Calculated properties

Br2 Cl1 I3 Rb2 Zr1 in Cm, uniaxial strain ∥ [001]: +3%
functional: DFT-PBEsol
min. optical phonon freq. at Γ (imag. as negative): 17.66 cm⁻¹
relative permittivity ε$_r$ (electronic contribution, averaged over directions): 3.904
long-wavelength refractive index n$_∞$ averaged over polarisation directions: 1.976

N4 Rb1 Tc1 Th1 in P2$_1$/m
functional: DFT-HSE06
calculated E$_{gap}$: 3.02 eV

Al1 As1 Ga4 P4 in Imm2, -1.6% (010) biaxial strain
functional: MACE-MPA-0 (machine-learned potential)
strain-induced change in total energy: 5.523 meV/atom
mean in-plane stress (negative in compression): -2.608 GPa

Ga1 In3 O6 in R$\bar{3}$, gallium-on-indium antisite, in the growth regime where the defect forms most readily
functional: r2SCAN with HSE06 band edges
formation energy E$_f$ of the defect with charge +2 for a Fermi level at the top of the valence band: -0.68 eV

monoclinic Al$_2$O$_3$(100) with a cubic LiBr(110) overlayer
functional: r2SCAN+rVV10
work per unit area to separate the interface into two free surfaces: 0.34 J m⁻²
shortest interatomic distance across the interface: 2.20 Å
interface dipole: 0.54 eV

In5As3Se3 in Pmm2
functional: r2SCAN+rVV10 and r2SCAN
C11: 81.7 GPa
C12: 14.0 GPa
C13: 28.3 GPa
C22: 78.7 GPa
C23: 28.7 GPa
C33: 51.5 GPa

K8 O8 Rh3 in C2/m
functional: DFT-HSE06
calculated E$_{gap}$: 0.00 eV

Al3 Ga2 N5 in I4/mmm, pressure: 8 GPa
functional: DFT-PBEsol
atomic volume: 8.5 Å^3/atom

In3 N2 Sr2 in Pmmn
functional: DFT-r2SCAN
magnetic moment per atom: 0.00 Bohr magnetons per atom

zircon (ZrSiO$_4$), substitutional yttrium impurity at the zirconium site neighboring hydrogen at an interstitial site
functional: DFT-HSE06
metastable (0/-) level relative to the valence band maximum: 6.04 eV
metastable (0/-) level's depth below the conduction band minimum: 0.41 eV
metastable (-/2-) level relative to the valence band maximum: 4.10 eV
metastable (-/2-) level's depth below the conduction band minimum: 2.35 eV

VS (vanadium monosulfide) in P6$_3$/mmc, (10$\bar{1}$2) face
functional: DFT-r2SCAN
surface energy σ: 1.23 J m⁻²

Bi4 O11 V2 in Cm
functional: DFT-r2SCAN
remark: signs depend on the cell's orientation
ionic contribution to the electro-optic coefficient r$_{33}$: -5.75 pm/V
ionic contribution to the electro-optic coefficient r$_{11}$: 3.99 pm/V
ionic contribution to the electro-optic coefficient r$_{62}$: 2.70 pm/V
ionic contribution to the electro-optic coefficient r$_{23}$: -1.52 pm/V
ionic contribution to the electro-optic coefficient r$_{51}$: 1.05 pm/V
ionic contribution to the electro-optic coefficient r$_{42}$: -0.52 pm/V

K3 N1 O3 in I4cm
functional: DFT-r2SCAN
average atomic basin volume of potassium from Bader analysis: 21.1 Å³
average atomic basin volume of nitrogen from Bader analysis: 14.0 Å³
average atomic basin volume of oxygen from Bader analysis: 18.5 Å³

orthorhombic CaTiO3 in Pnma
functional: PBEsol, harmonic
lowest Γ-point optical phonon frequency (PBEsol, negative if imaginary): 32 cm⁻¹
PBEsol maximum zone-center phonon frequency without the nonanalytic term: 798 cm⁻¹
min ω$_{ph}$(q) over cell-doubling q (PBEsol, < 0 if imaginary): 62 cm⁻¹
GGA-PBEsol frequency of the leading phonon instability (negative, 0 if absent): 0 cm⁻¹
upper edge of the PBEsol phonon spectrum: 798 cm⁻¹
average phonon wavenumber in GGA-PBEsol: 338 cm⁻¹

Cu(NO3)2·6H2O in P-1
functional: r2SCAN+rVV10
m$_h$* (∥ a): 20 m_e

BaMg2N2 in I4/mmm
functional: DFT-r2SCAN
⟨q$_{Bader}$⟩(Ba): 1.37 e
⟨q$_{Bader}$⟩(Mg): 1.64 e
⟨q$_{Bader}$⟩(N): -2.33 e

Cd1 Pt5 Si1 in P4/mmm
functional: DFT-HSE06
calculated E$_{gap}$: 0.00 eV

Gd$_3$Nb$_{0.2}$Sb$_{0.8}$O$_7$ in Cmcm, random solid solution
functional: DFT-HSE06
calculated E$_{gap}$: 4.61 eV

tetragonal NiF$_2$(100) deposited on cubic GeTe(100)
functional: r2SCAN+rVV10 with HSE06 band edges
VBO (film − the substrate): -4.36 eV
CBO (film − the substrate): 1.35 eV

Mo1 Ru3 Si2, film with its surfaces parallel to the (110) planes, thickness: approx. 8 Å, indexing: ordered cell, substitution: Ni for outermost Ru
functional: DFT-PBEsol
mean NN distance: 2.372 Å
thickness between the outermost atoms: 6.250 Å
distance from a substituent to the closest unsubstituted atom of the slab: 2.215 Å

Ag1 Bi2 O6 Ru1 in R3
functional: DFT-r2SCAN
F$_{vib}$ including zero-point energy at 50 K: 50 meV/atom
F$_{vib}$ including zero-point energy at 100 K: 46 meV/atom
F$_{vib}$ including zero-point energy at 200 K: 31 meV/atom
F$_{vib}$ including zero-point energy at 298 K: 7 meV/atom
F$_{vib}$ including zero-point energy at 600 K: -107 meV/atom
F$_{vib}$ including zero-point energy at 1000 K: -314 meV/atom

ErNiGa4 in Cmcm
functional: DFT-r2SCAN
Er 5d projected DOS at the Fermi level (states/eV per Er atom): 0.41
Ni 3d projected DOS at the Fermi level (states/eV per Ni atom): 0.29
Ga 4s projected DOS at the Fermi level (states/eV per Ga atom): 0.047
Ga 4p projected DOS at the Fermi level (states/eV per Ga atom): 0.19

RbKHF in R3m
functional: DFT-r2SCAN
atomic volume: 22.3 Å^3/atom

Ag2 C1 Sc2 in R$\bar{3}$m
functional: r2SCAN+D3(BJ)+SOC
electronic density of states near the Fermi level (within about 0.2 eV): 0.404 states/eV per atom